Formula	Space group	Functional	L* (CIELAB colour)	a* coordinate in CIELAB color space	CIELAB b*	Chroma C*
ScZrPdZn	P4mm, No. 99	DFT-r2SCAN	77	2	9	9
Zn5Al	C2/m, No. 12	DFT-r2SCAN	93	6	6	8
ZrZnAl	P-6m2, No. 187	DFT-r2SCAN	74	1	6	6
HfTiFe2	P4/mmm, No. 123	DFT-r2SCAN	80	2	-1	2